Computed values

When TaNb12Sb3 (Pmmm) is calculated with r2SCAN meta-GGA, the resistivity times mean free path along worst axis is 36.1 ×10⁻¹⁶ Ω m².

When Ca3Al2S6 (R3, rhombohedral) is calculated with DFT (PBEsol), the lowest optical phonon at the zone centre (negative if imaginary) is 51.83 cm⁻¹, the mean electronic relative permittivity is 4.675, the long-wavelength refractive index (mean over directions) is 2.162 and the birefringence (extraordinary less ordinary index) is -0.027.